CdMg₃Se₄ [P-43m] / r2SCAN / hole Fröhlich polaron binding energy: 60 meV / Fröhlich binding energy for electrons: 24 meV